1. YScO3(100)/Pd(110) stack: r2SCAN+rVV10 (remark: this method missed its lab check) static dielectric constant ε_⊥ of the film perpendicular to its plane 20.2
2. BeO(10-10)/Mo2N(100) stack: r2SCAN+rVV10 (remark: this method missed its lab check) static dielectric constant ε_⊥ of the film perpendicular to its plane 6.71